DFT results

We ran r2SCAN+U on ErFeO3 (Pnma) and found that its a-axis electron effective mass is 2.2 m_e, its electron m* (∥ c) is 5.2 m_e and its effective mass of electrons along the crystallographic b axis is 7.0 m_e.
When HoYCBr2 (P3m1) is calculated with r2SCAN+rVV10, the effective mass of electrons in the (001) plane is 0.36 m_e and the electron m* (∥ c) is 2.4 m_e.
When LiC5H3O2N4·2H2O (P1) is calculated with r2SCAN+rVV10, the electron effective mass along a direction 24° from [100] is 1.3 m_e, the effective mass of electrons at an angle of 13° to [110] is 2.7 m_e and the electron effective mass m_e* at 2° from the (001) normal is 31 m_e.
We ran r2SCAN meta-GGA on orthorhombic ZnCaSrP₂ (Cmc2₁) and found that its a-axis electron effective mass is 0.16 m_e, its electron m* (∥ c) is 0.74 m_e and its effective mass of electrons along the crystallographic b axis is 1.1 m_e.